Calculated properties

[r2SCAN+rVV10] GeTeS [P-1, #2]: total magnetic moment per atom = 0.00 Bohr magnetons per atom
[mBEEF] WSn₃S₄Se₄ [R3m, #160]: electronic density of states near the Fermi level (within about 0.4 eV) = 0.404 states/eV per atom
[r2SCAN+U] Na₂TlPuBr₆ [R3, #146]: hull distance = 27 meV per atom, density = 4.72 g/cm^3
[r2SCAN+SOC] Cs2UO2Br4 [P21/c], electrons (remark: The undoped crystal's own electrons and holes change the coefficient by 10 μV/K or more up to 10¹⁸ per cm³ at 900 K, and the second set's often at heavier doping and lower temperature too. Those values hang on the gap, and on giving electrons and holes the same relaxation time. r2SCAN usually makes a gap too narrow; The electrons are so heavy that they may hop rather than move in bands, which the calculation assumes): peak relaxation-time-normalized power factor at 300 K = 0.20 ×10¹⁰ W/(m K² s), peak relaxation-time-normalized power factor at 600 K = 0.15 ×10¹⁰ W/(m K² s), peak relaxation-time-normalized power factor at 900 K = 0.12 ×10¹⁰ W/(m K² s)
[r2SCAN+rVV10] Ta₂CTeS [P3m1, #156]: Drude plasma frequency = 2.17 eV, v_F,rms = 3.80 ×10⁵ m/s, figure of merit ρ_0λ = 44.0 ×10⁻¹⁶ Ω m², minimum plasma energy ħω_p = 0.61 eV, largest principal plasma frequency = 2.62 eV, electrical resistivity times electron mean free path (ρ·λ) for transport along the best axis = 30.4 ×10⁻¹⁶ Ω m²
[r2SCAN+U] NaMnPO4 [Cmcm]: separation of the two highest valence bands in the VBM spin channel = 0.29 eV
[DFT (r2SCAN)] BaAu₃Sn [P4/nmm, #129]: V/N = 25.7 Å3/atom
[DFT (r2SCAN)] ScPdPtCu [I-4m2, #119]: calculated band-gap energy (incl. SOC) = 0.00 eV
[r2SCAN+rVV10 with HSE06 band edges] thulium oxide iodide [P4/nmm, #129], Se_{I} center: number of unpaired electrons in the +1 charge state = 0.00, number of unpaired electrons in the 0 charge state = 1, number of unpaired electrons in the -1 charge state = 0.00
[DFT (r2SCAN)] CaAg2CuF6 [P21/c]: saturation magnetization = 0.084 T
[hybrid DFT (HSE06)] Y2SiS [I41/amd], neutral S vacancy, 32-atom cell: electronic density of states near the Fermi level (within about 0.4 eV) = 0.213 states/eV per atom
[DFT (r2SCAN)] Mg₂SnS₄ [Cmc2₁, #36]: formation energy per atom = -1.09 eV per atom
[DFT-LDA] alpha-chromium metal: B_0 = 303 GPa [lab value: bulk modulus = 160 GPa (bcc)]
[r2SCAN+rVV10] C₄H₃N₃O₄ [P2₁/c, #14]: effective mass of electrons at an angle of 3° to the crystallographic a axis = 6.0 m_0, m_e*[010] = 9.2 m_0, electron effective mass at 3° from the normal to the ab plane = 36 m_0
[DFT (r2SCAN)] ZnPt₂AuO₆ [Cmmm, #65]: d_NN(Au–O) = 1.99 angstrom, d_NN(Pt–O) = 2.04 angstrom, d_NN(Zn–O) = 2.21 angstrom
[HSE06+BSE] Gd2S3-type scandium(III) oxide [Pnma, #62]: index of refraction at 589 nm (excitons included) = 2.263 [lab value: Sc2O3 (Ia-3): refractive index = 1.88 (at 550 nm)]